Simulation summary

According to r2SCAN, orthorhombic Y3Mg2RhIr2Sn (Amm2) has a field gradient Vzz (Mg) of -0.69 ×10²¹ V/m², a field gradient's asymmetry (Mg) of 0.18, a quadrupole coupling size (Mg) of 3.30 MHz, a highest NQR line (Mg) of 0.985 MHz and a field gradient Vzz (Rh) of -5.42 ×10²¹ V/m².
At the r2SCAN level, hexagonal LiVTe2 (P63/mmc) (-1% biaxial strain in the (0001) plane) shows a volume of 21.4 Å³/atom.
According to r2SCAN, tetragonal Au2Ni2SnSb (I4mm) has a density of states within about 0.2 eV of the Fermi level of 0.625 states/eV per atom.
According to r2SCAN, monoclinic Cs3RbCd2Pb2 (Pm) has an energy above hull of 2 meV/atom, a cohesive energy of 1.60 eV/atom, a density of 4.98 g/cm³ and a formation energy with spin-orbit coupling of -0.293 eV/atom.
According to r2SCAN+U, rhombohedral FeVF6 (R-3) (at 600 K) has a frequency below which heat is carried (50%) of 81 cm-1 and a frequency below which heat is carried (90%) of 308 cm-1.
At the r2SCAN level, SrLa2YCo (P4/mmm) shows an electrons per atom (filled shells, Co 3d) of 7.9 and a band centre from the Fermi level (filled shells, Co 3d) of -1.79 eV.
At the r2SCAN level, monoclinic In2Sn3S7 (P21/m) shows a mean phonon frequency (In) of 115 cm-1, a mean phonon frequency (Sn) of 93 cm-1 and a mean phonon frequency (S) of 218 cm-1.
At the r2SCAN level, Zr4Zn (I4/m) shows an electrons per atom (filled shells, Zr 4d) of 3.2, a band centre from the Fermi level (filled shells, Zr 4d) of -1.44 eV, an electrons per atom (filled shells, Zn 3d) of 9.9 and a band centre from the Fermi level (filled shells, Zn 3d) of -6.96 eV.